According to DFT (r2SCAN), BaTaO2N [Ima2, #46] has a magnetic moment per atom of 0.00 μ_B/atom.
According to r²SCAN+rVV10, RbCaH2F [P4/mmm, #123] has a magnetic moment per atom of 0.00 μ_B/atom.
According to rev-vdW-DF2, tetragonal NaAlH4 has a magnetic moment per atom of 0.00 μ_B/atom.
At the DFT (r2SCAN) level, YOs2Si2 [I4/mmm, #139] shows a magnetic moment per atom of 0.00 μ_B/atom.
At the DFT (r2SCAN) level, TiCuAs [P4/nmm, #129] shows a magnetic moment per atom of 0.00 μ_B/atom.
At the DFT (r2SCAN) level, fcc Ni shows a magnetic moment per atom of 0.70 μ_B/atom. As measured, it has a saturation moment per atom of 0.6 μB (bulk).
At the DFT (r2SCAN) level, Na2TiTeO6 [R3, #146] shows a magnetic moment per atom of 0.00 μ_B/atom.
According to DFT-PBEsol, MgIr2Al [Fm-3m] has a magnetic moment per atom of 0.00 μ_B/atom.